First-principles data

According to DFT (r2SCAN), cubic AlSe8Zr4 [F-43m, cubic] has a volume per atom of 24.5 A^3/atom.

At the DFT (r2SCAN) level, rhombohedral Au6ORb12 [R-3, rhombohedral] shows a volume per atom of 45.0 A^3/atom.

At the DFT (r2SCAN) level, hexagonal Ge3NiY2 [P6/mmm, hexagonal] shows a volume per atom of 19.6 A^3/atom.

According to rVV10, monoclinic BiInS6Sb2 [Cm, monoclinic] (at a pressure of 4 GPa) has a volume per atom of 23.2 A^3/atom.